EAM (force field) gives the Ta-Pt-Al compound Ta2PtAl3 (P3m1, trigonal) (remark: doubtful: it relaxed to a cell whose proportions differ from the given one's by over 8%) a volume of the conventional unit cell of 98.87 Å³ and a number of atoms in the cell of 6.

MS-PBEl gives the Pd-In-Ag-Cu compound PdInAgCu (P4mm, tetragonal) a conventional cell volume (Z = 1) of 64.95 Å³.

PET-OMAD-S (machine-learned potential) gives lithium yttrium platinum germanide (LiYPtGe) (F-43m, cubic) a unit cell volume of 270.1 Å³ and a number of formula units Z of 4.

PBE+D3(BJ)+SOC gives Sn2CGe (P-4m2, tetragonal) a unit cell volume (4 atoms) of 88.17 Å³.

r2SCAN predicts that barium iron zinc nitride (Ba2FeZnN) (P4/mmm, tetragonal) (remark: not the ground state; doubtful) has a unit cell volume of 118.7 Å³ and a number of formula units Z of 1.

r2SCAN+D3(BJ) predicts that lithium indium oxide (I-42d, tetragonal) has a unit cell volume of 202.3 Å³ and a number of formula units Z of 4.

r2SCAN+rVV10 predicts that the Pd-In compound PdIn (P213, cubic) has a unit-cell volume (8 atoms) of 140.8 Å³.

r2SCAN gives the Ba-Mg-Al compound Ba2Mg3Al (R-3m, rhombohedral) a unit-cell volume (hexagonal axes) of 568.9 Å³ and a number of atoms in the cell of 18.

PBE gives Ca2Hf2SnCl5 (Immm) a unit cell volume of 497.3 Å³, a number of atoms in the cell of 20 and a volume per atom of 24.86 Å³.

r2SCAN predicts that nickel platinum sulfide (NiPtS2) (Pmna, orthorhombic) has a cell volume V (Z = 2) of 137.6 Å³.

PET-OMAD-S (machine-learned potential) gives rock-salt ScN (Fm-3m) a unit cell volume of 89.09 Å³, a number of atoms in the cell of 8 and a volume per atom of 11.14 Å³.

r2SCAN gives the Y-Ni-Pb compound YNiPb (P-62m, hexagonal) a unit cell volume (9 atoms) of 187.0 Å³ and a volume per atom of 20.78 Å³.